{"formula": "trigonal Cu2AlGaO4", "sg": "P312, No. 149", "xc": "GGA-PBEsol", "volume of the conventional unit cell [Å³]": 250.4, "number of formula units Z": 3}
{"formula": "monoclinic Sn4GeSSe9", "sg": "Cm, No. 8", "xc": "r²SCAN+D3(BJ)", "volume of the conventional unit cell [Å³]": 759.2, "number of formula units Z": 2}
{"formula": "Ni4AlAs3", "sg": "P-6m2", "xc": "PET-OMat-S (machine-learned potential)", "volume of the conventional unit cell [Å³]": 113.8, "number of atoms in the cell": 8}
{"formula": "tetragonal Ti3RhZn2", "sg": "P4mm, No. 99", "xc": "PET-OMat-S (machine-learned potential)", "volume of the conventional unit cell [Å³]": 93.50, "number of formula units Z": 1, "volume per atom [Å³]": 15.58}
{"formula": "KGaGeSeS3", "sg": "P1", "xc": "GGA-PBEsol", "volume of the conventional unit cell (7 atoms) [Å³]": 184.9, "volume per atom [Å³]": 26.41}
{"formula": "PtNi2", "sg": "P21/m", "xc": "GGA-PBEsol", "volume of the conventional unit cell (6 atoms) [Å³]": 72.93, "volume per atom [Å³]": 12.15}
{"formula": "orthorhombic Fe3NiB2", "sg": "Fmm2, No. 42", "xc": "GGA-PBEsol", "volume of the conventional unit cell (Z = 4) [Å³]": 207.8}
{"formula": "rhombohedral Li2SnMoO6", "sg": "R3, No. 146", "xc": "AM05", "volume of the conventional unit cell (hexagonal axes, 30 atoms) [Å³]": 343.8}